Compound, Space group, System, Method, Remark, Seebeck coefficient at 300 K and a carrier concentration of 1e+18 cm⁻³ [μV/K], Seebeck coefficient at 300 K and a carrier concentration of 1e+19 cm⁻³ [μV/K], Seebeck coefficient at 300 K and a carrier concentration of 1e+20 cm⁻³ [μV/K], Seebeck coefficient at 300 K and a carrier concentration of 1e+21 cm⁻³ [μV/K]
B6BrCs3H12S4, P63mc, hole transport, r²SCAN with spin–orbit coupling, "The holes are so heavy that they may hop rather than move in bands, which the calculation assumes", 672, 474, 275, 78
zinc orthotitanate, Fd-3m, electrons in the conduction band, r²SCAN with spin–orbit coupling, -, -830, -632, -434, -238